Compound & Space group & System & Method & Remark & Highest optical phonon frequency at Γ [cm-1] \\
\hline
RbLaTl₂I₆ & R3 & - & DFT-PBEsol & without LO-TO splitting & 130 \\
In₃Ga₂As₄Sb & R3m & P = 3 GPa & optPBE-vdW & without LO-TO splitting & 254 \\
Pd₂CuGa & P4/mmm & - & DFT-HSE06 & without LO-TO splitting & 221 \\
ScAgCd₂ & Fm3̄m & biaxially strained by +1.6% in the (111) plane & SevenNet-l3i5 (machine-learned potential) & without LO-TO splitting & 163 \\
TaPt₂SSe₅ & P3m1 & - & HSE06+D3(BJ) & without LO-TO splitting & 346 \\
Cs₂HgF₅ & P4/mmm & - & DFT (LDA) & without LO-TO splitting & 475 \\
CuInGeSe₄ & I4̄ & - & r2SCAN+rVV10 & without LO-TO splitting & 272 \\
Sr₂IrRuFe₂Pb₄ & C222 & - & PET-OMat-S (machine-learned potential) & without LO-TO splitting & 183 \\